Simulation summary

1. Li2BiCuI6 (R3, No. 146): r2SCAN+D4 energy relative to competing phases 36 meV/atom
2. GeSiC2 (P-4m2, No. 115), under uniaxial strain of -0.5% in the [001] direction: GFN1-xTB (tight binding) harmonic mean of the directional hole effective masses 0.649 m_e, energy relative to the unstrained structure 0.204 meV/atom, applied uniaxial stress (σ > 0 for tension) -1.122 GPa
3. YCuH2 (P-6m2): r2SCAN net magnetic moment μ 0.00 μB per atom
4. AuAgIn (F-43m, No. 216): PBE mean density of states in a window of roughly ±0.2 eV centred on E_F 0.389 states/eV per atom, average v_F 11.25 10⁵ m/s